Calculated properties

| Compound | Symmetry | Functional | Unit cell volume [Å³] | Number of formula units Z | Volume per atom [Å³] |
|---|---|---|---|---|---|
| Os2S5 | C2/m | LDA | 265.4 | 2 | 18.96 |